First-principles data

Compound  Symmetry  System  Method  Remark  Result
In5Y3S12(10-1)  #11  terminated by half a plane of Y, with InS beneath, from the bulk band edges  DFT (r2SCAN)  -  surface ionisation energy 6.1 eV
In3Sc4  #148  -  DFT (r2SCAN)  -  calculated band gap Eg 0.0 eV
amorphous Sb39Ge22Se39  -  -  r2SCAN with HSE06's shift  a learned potential made the glass; this method failed a lab check: Tauc gap, between like materials  calculated Tauc-plot optical bandgap 0.600 eV
IrSi3As2  #1  temperature: 300 K  DFT (r2SCAN)  -  intragrain lattice thermal conductivity along a for a grain size of 100 nm 7.2 W/mK; lattice thermal conductivity κL of an individual 100 nm crystallite along the b axis 8.3 W/mK; phonon thermal conductivity in the c direction inside one 100 nm grain 6.2 W/mK
Ba9Te2Se  C2/m  -  hybrid DFT (HSE06)  -  electronic DOS in a window of about ±0.4 eV centered on the Fermi energy 1.027 states/eV per atom
GaPdMg6  #139  -  DFT (r2SCAN)  -  unscreened Drude plasma energy 6.45 eV; smallest principal value of unscreened ħω_p 5.83 eV; lowest plasmon energy ħω_pl 11.71 eV; LSPR quality factor −ε′/ε″ (λ = 633 nm) 1.5; solar absorptivity of the opaque material 19 %; luminous transmittance of a 10 nm thick film 19 %
Sc4C3  #220  point defect La_Sc, 1/16 substitution  DFT (r2SCAN)  -  unit cell dimension a 7.325 Å; ⟨dNN⟩ (dopant site, 3-fold coordination) 2.489 Å; lattice volume change on a per-atom basis 4.472 %
UY2Rb2Se6  #12  -  r2SCAN+rVV10  -  splitting between the top valence band and the next same-spin band 0.02 eV
ordered In0.875Al0.125P  #216  point defect P_In, site at 0 0 0, multiplicity 4, Wyckoff letter a  r2SCAN+rVV10 with HSE06 band edges  further charges may be stable  number of singly occupied orbitals in the +2 charge state 0.00; number of singly occupied orbitals in the +1 charge state 1; number of singly occupied orbitals in the 0 charge state 0.00
Pd4Zr3As4  #6  -  r2SCAN + SOC  The undoped crystal's own electrons and holes change the coefficient by 10 μV/K or more up to 10²⁰ per cm³ at 300 K, up to 10²¹ at 600 K and up to 10²¹ at 900 K, and the second set's often at heavier doping and lower temperature too. Those values, of which some even have their sign reversed, hang on the overlap, and on giving electrons and holes the same relaxation time. r2SCAN can close a real gap. HSE06 gives these bands no gap  intrinsic conductivity per relaxation time σ/τ at 300 K along the least conductive axis 14 ×10¹⁸ per Ω m s; intrinsic conductivity per relaxation time σ/τ at 600 K along the least conductive axis 15 ×10¹⁸ per Ω m s; intrinsic conductivity per relaxation time σ/τ at 900 K along the least conductive axis 17 ×10¹⁸ per Ω m s
Mg2ZrAu2Ga2  R-3m  -  SCAN+rVV10  -  volume per atom 18 Å³/atom
Bi14O36Se5  #5  -  DFT (r2SCAN)  signs depend on the cell's orientation  bare electronic contribution to r32 0.19 pm/V; bare electronic contribution to r43 0.18 pm/V; bare electronic contribution to r22 0.16 pm/V; bare electronic contribution to r41 0.10 pm/V; bare electronic contribution to r52 0.10 pm/V; bare electronic contribution to r61 0.01 pm/V
In0.3125Ga0.6875As0.1875Sb0.8125/ZnCdSe (31.25% Zn) interface, coherently strained to (110)-oriented GaSb  -  -  HSE06 + SOC  this method failed a lab check: barrier for electrons  CBO (Zn0.3125Cd0.6875Se − In0.3125Ga0.6875As0.1875Sb0.8125) -0.338 eV
NaRbSO4  #11  -  DFT (r2SCAN)  -  average Rb Bader charge 0.90 e; average Na Bader charge 0.90 e; average S Bader charge 4.04 e; average O Bader charge -1.46 e
Ti2GaLiO6  #146  -  r2SCANh  -  magnetic moment 0.0 μB per atom
ordered Mg0.2Cd0.8Te  #119  -  r2SCAN+rVV10  -  r2SCAN-BTE κl ∥ a at 300 K 3.77 W/mK; κL along b at 300 K (r2SCAN, phonon BTE) 3.77 W/mK; lattice thermal conductivity along [001] at 300 K obtained by solving the BTE with r2SCAN force constants 3.02 W/mK; Λ50 at 300 K (phonon BTE, r2SCAN) 125.8 nm; directionally averaged lattice thermal conductivity κl at 300 K for a monoisotopic composition (Peierls–Boltzmann equation, r2SCAN) 3.57 W/mK; Γ_4ph/Γ_total of heat-carrying phonons at 300 K (r2SCAN, BTE) 31.4 %
Pd4Ti2HfAs4  #6  -  DFT (r2SCAN)  -  formation energy from the elements -0.8 eV atom⁻¹
amorphous La2O3  -  Lu on La's site  hybrid DFT (HSE06)  this method failed its lab check; a learned potential made the glass  SD of the (+1/0) level above EV over sites 0.35 eV
PtFeZr2Sb2  #122  -  DFT (r2SCAN)  -  shear modulus μ 72.3 GPa; Young's modulus E 186 GPa; Poisson coefficient 0.29; ρ 9.28 g/cm^3; B 146 GPa; universal anisotropy index A^U 0.03
GaNiIrMg  #216  -  DFT-PBEsol  -  elastic stiffness constant C44 98.96 GPa; Voigt-Reuss-Hill Poisson ratio ν_VRH 0.380
In2BaAs2  #10  point defect Vac_As^{0}, arsenic-rich environment, lattice site 2n at (x, y, z) = (0.23, 0.5, 0.03)  r2SCAN+rVV10  -  E_form 2.7 eV
MnAg2SiS4  #121  parallel magnetic moments  B3LYP  -  largest local magnetic moment (spin contribution) 4.202 Bohr magnetons
Ga8RhZr2  #123  -  DFT (r2SCAN)  -  single-crystal elastic constant C11 181 GPa; single-crystal elastic constant C12 66.7 GPa; single-crystal elastic constant C13 80.9 GPa; single-crystal elastic constant C33 195 GPa; single-crystal elastic constant C44 48.5 GPa; single-crystal elastic constant C66 38.0 GPa
3C-gallium phosphide  -  nearest-neighbor Te_P–Vac_Ga pair  hybrid DFT (HSE06)  -  ε(+/0) − Ev 0.23 eV; Ec − ε(+/0) 2.00 eV; ε(0/-) − Ev 0.49 eV; Ec − ε(0/-) 1.74 eV; ε(-/2-) − Ev 0.82 eV; Ec − ε(-/2-) 1.42 eV
Sc4Ag2ZnGa  R-3m  -  DFT (r2SCAN)  -  average Sc Bader charge 1.51 e; average Ag Bader charge -1.53 e; average Zn Bader charge -1.35 e; average Ga Bader charge -1.61 e
Sr2SnO4  Cmce  interstitial H  DD-RSH-CAM  -  ε(+/-) − Ev 4.81 eV; Ec − ε(+/-) 1.33 eV
zinc tungstate (ZnWO4)  #13  point defect Ca_Zn, 1/4 substitution  r2SCAN+D3(BJ)  -  substitution energy E_sub -3.8 eV
Ti2MoPt  P4/mmm  -  hybrid DFT (HSE06)  without LO-TO splitting  highest phonon wavenumber at q = 0 (without LO–TO splitting) 323 cm^-1
Co6CrTi5  #65  -  DFT (r2SCAN)  -  Drude plasma frequency 2.94 eV; rms electron group velocity at EF 3.28 ×10⁵ m/s; figure of merit ρ0λ 20.2 ×10⁻¹⁶ Ω m²; min. plasma freq. 2.55 eV; max. plasma freq. 3.17 eV; product of bulk resistivity and mean free path (ρ0λ) along the optimal axis 17.1 ×10⁻¹⁶ Ω m²
GaHfSc2  #123  -  DFT (r2SCAN)  -  ρλ product along the least favorable axis 23.1 ×10⁻¹⁶ Ω m²
Sc2W4Ga3C3  C2/c  -  DFT (r2SCAN)  -  DOS at EF with SOC 0.41 per eV per atom
MgZrFe4  F-43m  -  DFT (r2SCAN)  -  shear modulus μ 53 GPa; Young's modulus E 136 GPa